Cs4PbF6 (R-3c) by r²SCAN -> distance to the convex hull 10 meV per atom, cohesion energy 3.76 eV/atom, density ρ 5.16 g/cm³, energy of formation including the spin-orbit interaction -2.748 eV/atom